{"compound": "Cs₃TeF₈", "space_group": "I-42m, No. 121", "method": "r²SCAN", "energy above the convex hull [meV/atom]": 39, "cohesive energy Ec [eV atom⁻¹]": 3.51, "density [g/cm^3]": 4.70, "formation energy E_f calculated with spin–orbit coupling (SOC) [eV atom⁻¹]": -2.560}
{"compound": "Ce₂Ti₂O₇ pyrochlore", "method": "r²SCAN+U", "energy above the convex hull [meV/atom]": 14, "density [g/cm^3]": 5.81}
{"compound": "BaLa₂MnSe₅", "space_group": "I4/mcm, No. 140", "method": "r²SCAN+rVV10", "energy above the convex hull [meV/atom]": 0.0, "cohesive energy Ec [eV atom⁻¹]": 5.14, "density [g/cm^3]": 5.83}
{"compound": "Sr3Gd4O9", "space_group": "R3", "method": "r²SCAN", "energy above the convex hull [meV/atom]": 75, "cohesive energy Ec [eV atom⁻¹]": 6.31, "density [g/cm^3]": 6.43}
{"compound": "Tl₂Zn₃RhF₁₂", "space_group": "C2/m, No. 12", "method": "r²SCAN", "energy above the convex hull [meV/atom]": 51, "cohesive energy Ec [eV atom⁻¹]": 3.58, "density [g/cm^3]": 5.40, "formation energy E_f calculated with spin–orbit coupling (SOC) [eV atom⁻¹]": -2.193}
{"compound": "CsLiSO₃·2H₂O", "space_group": "Cm, No. 8", "method": "r²SCAN", "energy above the convex hull [meV/atom]": 45, "cohesive energy Ec [eV atom⁻¹]": 3.87, "density [g/cm^3]": 2.79}
{"compound": "MnGeTeO₆", "space_group": "P-31c, No. 163", "method": "r²SCAN+U", "energy above the convex hull [meV/atom]": 0.0, "density [g/cm^3]": 5.71, "formation energy E_f calculated with spin–orbit coupling (SOC) [eV atom⁻¹]": -1.659}
{"compound": "ordered Mg₀.₇₅Zn₀.₂₅Po", "space_group": "P-43m, No. 215", "method": "r²SCAN+rVV10", "energy above the convex hull [meV/atom]": 14, "cohesive energy Ec [eV atom⁻¹]": 2.72, "density [g/cm^3]": 5.77, "formation energy E_f calculated with spin–orbit coupling (SOC) [eV atom⁻¹]": -0.497}
{"compound": "PrBiCu₂O₂S₂", "space_group": "P4mm, No. 99", "method": "r²SCAN", "remark": "4f levels left out", "energy above the convex hull [meV/atom]": 0.0, "density [g/cm^3]": 7.28, "formation energy E_f calculated with spin–orbit coupling (SOC) [eV atom⁻¹]": -1.421}
{"compound": "OsSbS", "space_group": "P2₁/c, No. 14", "method": "r²SCAN", "energy above the convex hull [meV/atom]": 0.0, "cohesive energy Ec [eV atom⁻¹]": 4.87, "density [g/cm^3]": 10.21, "formation energy E_f calculated with spin–orbit coupling (SOC) [eV atom⁻¹]": -0.320, "measured": "density = 10.35 g/cm³ (arsenopyrite type, 298 K, X-ray density)"}
{"compound": "Tl2CuVS4", "space_group": "Fddd", "method": "r²SCAN+rVV10", "energy above the convex hull [meV/atom]": 0.0, "cohesive energy Ec [eV atom⁻¹]": 3.99, "density [g/cm^3]": 5.65, "formation energy E_f calculated with spin–orbit coupling (SOC) [eV atom⁻¹]": -0.684}
{"compound": "Nd₂GdAuO₆", "space_group": "P-1, No. 2", "method": "r²SCAN", "remark": "4f levels left out", "energy above the convex hull [meV/atom]": 1, "density [g/cm^3]": 8.27, "total magnetic moment without the Nd 4f contribution [μB per formula unit]": 0.00}
{"compound": "Li2MnV(PO4)2F2", "space_group": "P-1", "method": "r²SCAN+U", "energy above the convex hull [meV/atom]": 8, "density [g/cm^3]": 3.31}
{"compound": "Cs₂TaI₄Cl₂", "space_group": "C2/m, No. 12", "method": "r²SCAN+rVV10", "energy above the convex hull [meV/atom]": 13, "cohesive energy Ec [eV atom⁻¹]": 3.46, "density [g/cm^3]": 4.89, "formation energy E_f calculated with spin–orbit coupling (SOC) [eV atom⁻¹]": -1.413}
{"compound": "Pb(IO₃)₂ (lead(II) iodate)", "space_group": "Pbcn, No. 60", "method": "r²SCAN+rVV10", "energy above the convex hull [meV/atom]": 0.0, "cohesive energy Ec [eV atom⁻¹]": 3.23, "density [g/cm^3]": 6.68, "formation energy E_f calculated with spin–orbit coupling (SOC) [eV atom⁻¹]": -0.615, "measured": "density = 6.5 g/cm³ (orthorhombic, 298 K); Pb(IO3)2 (phase not stated): formation enthalpy = -505 kJ/mol, or -0.582 eV/atom (298.15 K)"}
{"compound": "Ac₃Ga₂CrO₉", "space_group": "P-3m1, No. 164", "method": "r²SCAN+U", "energy above the convex hull [meV/atom]": 2, "density [g/cm^3]": 9.18, "formation energy E_f calculated with spin–orbit coupling (SOC) [eV atom⁻¹]": -3.092}
{"compound": "Ba₂AmZrO₆", "space_group": "P4/mmm, No. 123", "method": "r²SCAN", "energy above the convex hull [meV/atom]": 37, "cohesive energy Ec [eV atom⁻¹]": 6.21, "density [g/cm^3]": 7.35, "formation energy E_f calculated with spin–orbit coupling (SOC) [eV atom⁻¹]": -3.344}
{"compound": "KAuP₂", "space_group": "C2/c, No. 15", "method": "r²SCAN", "energy above the convex hull [meV/atom]": 12, "cohesive energy Ec [eV atom⁻¹]": 3.21, "density [g/cm^3]": 5.11, "formation energy E_f calculated with spin–orbit coupling (SOC) [eV atom⁻¹]": -0.445}
{"compound": "Ca2AlGeP", "space_group": "P21/m", "method": "r²SCAN", "energy above the convex hull [meV/atom]": 36, "cohesive energy Ec [eV atom⁻¹]": 3.90, "density [g/cm^3]": 2.95}
{"compound": "Ra₂MoO₃F₄", "space_group": "Cc, No. 9", "method": "r²SCAN", "energy above the convex hull [meV/atom]": 0.0, "cohesive energy Ec [eV atom⁻¹]": 5.38, "density [g/cm^3]": 6.67, "formation energy E_f calculated with spin–orbit coupling (SOC) [eV atom⁻¹]": -3.314}
{"compound": "CsSrTaSe₄", "space_group": "P2₁/m, No. 11", "method": "r²SCAN+rVV10", "energy above the convex hull [meV/atom]": 13, "cohesive energy Ec [eV atom⁻¹]": 4.63, "density [g/cm^3]": 5.00, "formation energy E_f calculated with spin–orbit coupling (SOC) [eV atom⁻¹]": -1.510}
{"compound": "CsThS₂F", "space_group": "P2₁/m, No. 11", "method": "r²SCAN+rVV10", "energy above the convex hull [meV/atom]": 37, "cohesive energy Ec [eV atom⁻¹]": 5.46, "density [g/cm^3]": 4.81, "formation energy E_f calculated with spin–orbit coupling (SOC) [eV atom⁻¹]": -2.629}
{"compound": "SrSb₂O₆ (strontium metaantimonate)", "space_group": "P6₃/mcm, No. 193", "method": "r²SCAN", "energy above the convex hull [meV/atom]": 0.0, "cohesive energy Ec [eV atom⁻¹]": 4.74, "density [g/cm^3]": 5.40, "formation energy E_f calculated with spin–orbit coupling (SOC) [eV atom⁻¹]": -2.068}
{"compound": "BaNiO₂", "space_group": "Cmcm, No. 63", "method": "r²SCAN", "energy above the convex hull [meV/atom]": 0.0, "cohesive energy Ec [eV atom⁻¹]": 5.16, "density [g/cm^3]": 6.04}